{"compound": "Sc6MnAl2", "space_group": "P-62m", "method": "r2SCAN with spin–orbit coupling", "magnetic anisotropy energy (MAE) [meV per magnetic atom]": 0.078, "spin part of the magnetisation [T]": 0.08}